Simulation summary

At the PBEsol level, KLa₂NbO₆ (space group C2/m) shows a unit cell volume (Z = 4) of 617.2 Å³ and a volume per atom of 15.43 Å³. According to r2SCAN, Lu₄NbV₃Si₄ (space group I-42m) (remark: doubtful) has a cell volume (24 atoms) of 439.4 Å³. According to EAM (force field), Cu3Al (space group Pmmn) has a conventional cell volume (Z = 2) of 99.43 Å³. According to MACE-MPA-0+D3(BJ) (machine-learned potential), SnGeSe₄ (space group P-42₁m) has a cell volume V of 303.0 Å³ and a number of formula units Z of 2. At the r2SCAN level, SnSbAs₂ (space group R-3m) shows a unit-cell volume (hexagonal axes, 12 atoms) of 290.0 Å³. According to SevenNet-l3i5 (machine-learned potential), Y₄S₃O₄ (space group Amm2) has a unit cell volume (22 atoms) of 379.7 Å³. At the AM05 level, chromium monosilicide (space group F-43m) shows a unit-cell volume (8 atoms) of 156.5 Å³. At the PET-OMAD-S (machine-learned potential) level, tetragonal SiS2 (space group I-42d) shows a volume of the conventional unit cell of 261.2 Å³, a number of formula units Z of 4 and a volume per atom of 21.77 Å³.